Tl2Ca2PuO6 (C2/m); r2SCAN meta-GGA; hull distance: 77 meV per atom; cohesive energy: 4.98 eV atom⁻¹; crystal density: 7.01 g/cc; E<sub>form</sub> (SOC): -2.391 eV atom⁻¹
Ba2 Cr1 S6 Ta1 (R-3m); r2SCAN meta-GGA; hull distance: 29 meV per atom; cohesive energy: 4.99 eV atom⁻¹; crystal density: 5.03 g/cc; E<sub>form</sub> (SOC): -1.668 eV atom⁻¹
In1 Pa1 S4 Tl2 (P2/m); r2SCAN+rVV10; hull distance: 81 meV per atom; cohesive energy: 4.32 eV atom⁻¹; crystal density: 6.66 g/cc; E<sub>form</sub> (SOC): -0.972 eV atom⁻¹
C<sub>4</sub>H<sub>8</sub>N<sub>2</sub>O<sub>3</sub> (P2<sub>1</sub>); r2SCAN+rVV10; hull distance: 95 meV per atom; cohesive energy: 4.55 eV atom⁻¹; crystal density: 1.66 g/cc
Ca2 Np1 O8 Pa1 (P2/m); r2SCAN meta-GGA; hull distance: 64 meV per atom; cohesive energy: 6.44 eV atom⁻¹; crystal density: 7.29 g/cc; E<sub>form</sub> (SOC): -3.340 eV atom⁻¹
Ag1 La1 Mg1 Te3 (P2<sub>1</sub>/m); r2SCAN+rVV10; hull distance: 30 meV per atom; cohesive energy: 3.92 eV atom⁻¹; crystal density: 6.30 g/cc; E<sub>form</sub> (SOC): -1.127 eV atom⁻¹
Br6 Na1 Ti1 Tl2 (P-1); r2SCAN+U+rVV10; hull distance: 3 meV per atom; crystal density: 5.28 g/cc; E<sub>form</sub> (SOC): -1.273 eV atom⁻¹
As2 Ru3 Ti2 (R3m); r2SCAN meta-GGA; hull distance: 29 meV per atom; cohesive energy: 5.54 eV atom⁻¹; crystal density: 8.66 g/cc
Ca2 K1 Rb1 Sb2 (P4mm); r2SCAN+rVV10; hull distance: 8 meV per atom; cohesive energy: 2.94 eV atom⁻¹; crystal density: 3.15 g/cc; E<sub>form</sub> (SOC): -0.981 eV atom⁻¹
Ba1 Cu4 S2 Se1 (P4/mmm); r2SCAN meta-GGA; hull distance: 61 meV per atom; cohesive energy: 3.97 eV atom⁻¹; crystal density: 6.17 g/cc
CdInSbSe (R3m); r2SCAN+rVV10; hull distance: 35 meV per atom; cohesive energy: 2.80 eV atom⁻¹; crystal density: 5.61 g/cc; E<sub>form</sub> (SOC): -0.429 eV atom⁻¹
Bi1 Ca1 F6 K1 (P-6); r2SCAN meta-GGA; hull distance: 17 meV per atom; cohesive energy: 4.43 eV atom⁻¹; crystal density: 5.38 g/cc; E<sub>form</sub> (SOC): -3.192 eV atom⁻¹